Computed values

Crystal & Symmetry & Method & Frohlich constant for electrons & Stabilisation energy of the electron polaron [meV] & m*$_{pol}$ (electron) [m_0] & Fröhlich electron-phonon coupling parameter for holes & Hole-polaron binding energy E$_{b}$ [meV] & Hole polaron effective mass [m_0] \\
\hline
β-Li3PO4 & Pmn21 & r²SCAN & 2.14 & 205 & 0.94 & 5.28 & 532 & 18 \\